First-principles data

According to r²SCAN shifted to the HSE06 gap + SOC, Li$_3$YBi$_2$Se$_6$ (C2/m) has a calculated absorption onset relative to the band gap of 0.34 eV, a direct absorption edge (α = 10 μm⁻¹) of 2.01 eV, an α$_{dir}$(589 nm) of 16 per μm and an ideal solar cell efficiency for a 0.5 μm thick absorber with direct absorption only of 19.2 %.